Crystal & Symmetry & Theory & Plasma frequency [eV] & Rms Fermi velocity [×10⁵ m/s] & Resistivity times mean free path [×10⁻¹⁶ Ω m²] & Lowest plasma frequency [eV] & Highest plasma frequency [eV] & Resistivity times mean free path along best axis [×10⁻¹⁶ Ω m²] \\
\hline
ScZr3Ir4 & Pmmm & DFT-r2SCAN & 5.42 & 5.13 & 9.36 & 4.30 & 6.83 & 5.86 \\